1. LiAg<sub>2</sub>PS<sub>4</sub> [I-42m, no. 121], As<sub>S</sub> center, in the growth regime where the defect forms most readily: r²SCAN with HSE06 band edges formation energy with Fermi level at valence band top (charge 0) 1.50 eV, formation energy with Fermi level at valence band top (charge -1) 3.00 eV
2. rhombohedral bismuth iodide [R-3, no. 148], V<sub>Bi</sub> center, μ<sub>i</sub> fixed by the host's decomposition phases: r²SCAN+rVV10 with HSE06 band edges formation energy with Fermi level at valence band top (charge +3) 2.66 eV, formation energy with Fermi level at valence band top (charge +1) 2.66 eV, formation energy with Fermi level at valence band top (charge 0) 3.62 eV, formation energy with Fermi level at valence band top (charge -1) 4.59 eV, formation energy with Fermi level at valence band top (charge -2) 6.07 eV, formation energy with Fermi level at valence band top (charge -3) 7.15 eV
3. hexagonal antiperovskite Ba<sub>3</sub>SbN [P6<sub>3</sub>/mmc, no. 194], C<sub>Sb</sub> center, in the growth regime where the defect forms most readily: r²SCAN+rVV10 with HSE06 band edges formation energy with Fermi level at valence band top (charge +2) 2.94 eV, formation energy with Fermi level at valence band top (charge +1) 3.05 eV, formation energy with Fermi level at valence band top (charge 0) 3.53 eV, formation energy with Fermi level at valence band top (charge -1) 4.41 eV
4. Cd<sub>3</sub>ZnTe<sub>4</sub> [P-43m, no. 215], H<sub>i</sub> center, in the growth regime where the defect forms most readily: r²SCAN+rVV10 with HSE06 band edges formation energy with Fermi level at valence band top (charge +1) 1.10 eV, formation energy with Fermi level at valence band top (charge -1) 3.14 eV